LiCoF4 (I41md); r2SCAN+U; volume of the unit cell (Z = 4): 252.2 Å³
CuAg4Zn4 (I4/mmm); HISS; volume of the unit cell: 280.1 Å³; number of atoms in the cell: 18
Ni2MnGa (I4/mmm); DFT-r2SCAN; volume of the unit cell (Z = 2): 95.92 Å³
Ta4Ni2C (Fd-3m); DFT-PBE; volume of the unit cell: 1592 Å³; number of formula units Z: 16; volume per atom: 14.21 Å³